monoclinic aluminum orthovanadate in C2/m, valence-band holes; r²SCAN with spin–orbit coupling; Seebeck coefficient at 600 K (doping 1e+18 per cm³) 837 μV/K; Seebeck coefficient at 600 K (doping 1e+19 per cm³) 638 μV/K; Seebeck coefficient at 600 K (doping 1e+20 per cm³) 440 μV/K; Seebeck coefficient at 600 K (doping 1e+21 per cm³) 243 μV/K
tetragonal VMoFe2 in P4/mmm; r2SCAN; bulk modulus 168 GPa
Ba8Ni6N7 in C2/c; HSE06; theoretical band gap 0.79 eV
rhombohedral TlSrSeBr in R3m; r²SCAN+rVV10; energy above hull 33 meV/atom; cohesive energy 3.77 eV/atom; density 5.54 g/cm³; formation energy with spin-orbit coupling -1.610 eV/atom
trigonal discandium carbide in P-3m1; r2SCAN; theoretical band gap 0.00 eV
orthorhombic TiW2Re in Immm, (114) facet; r2SCAN; surface energy 3.57 J/m2
AgCu2Pt in I-4m2; LDA (VWN); density of states within about 0.2 eV of the Fermi level 0.351 states/eV per atom
rhombohedral zinc(II) selenide in R3m; r2SCAN; static dielectric constant 9.4 [experiment: ZnSe (cubic): static permittivity = 9.12 (same clamped and unclamped)]
Zn_Ga at the ZrB2(0001)/GaN(0001) interface, impurity sheet density 2.85×10¹⁴ cm⁻²; r2SCAN (remark: the reference site may not be converged; a lone dopant may differ; an idealized interface; this method failed its lab check on Si and Ge); segregation energy (from the interior of GaN) -1.00 eV
monoclinic Ga2AlVO6 in C2/c; r²SCAN+U shifted to the HSE06 gap; onset of direct absorption at 1 per μm 3.59 eV; theoretical onset above band gap 0.24 eV; onset of direct absorption at 10 per μm 5.42 eV; direct absorption at 589 nm 0.00 per μm; efficiency of an ideal solar cell 0.5 μm thick by direct absorption 0.6 %
NiGeSbO6 in P-31c; r²SCAN+U; gap slope with pressure -20.0 meV/GPa; theoretical gap slope with log volume 2.97 eV; theoretical least direct gap slope with log volume 3.14 eV; log moment slope with log volume 0.25; hydrostatic bulk modulus 149 GPa
Cs2ThPuS4 in P2/m; r²SCAN+rVV10; plasma frequency 0.95 eV; rms Fermi velocity 1.64 ×10⁵ m/s; resistivity times mean free path 109 ×10⁻¹⁶ Ω m²; lowest plasma frequency 0.45 eV; highest plasma frequency 1.16 eV; resistivity times mean free path along best axis 73.1 ×10⁻¹⁶ Ω m²
3R-molybdenum(IV) selenide, uniaxial strain ∥ [11-20]: -3%, transverse dimensions constant; GFN1-xTB (tight binding) (remark: doubtful: it relaxed to a cell whose proportions differ from the given one's by over 8%); lowest optical phonon at the zone centre (negative if imaginary) 131.7 cm⁻¹
Ba2CuUO6 in I4/mmm; r²SCAN+U; mean spins with what they induce (Cu) 1 μB
cubic lanthanum gallium garnet in Ia-3d, (100) facet; r2SCAN; surface energy 1.29 J/m2
orthorhombic CuInTeS in I2_12_12_1, (011) facet, a half layer of S termination above Cu, from the bulk band edges; r²SCAN+rVV10; surface ionization energy 5.12 eV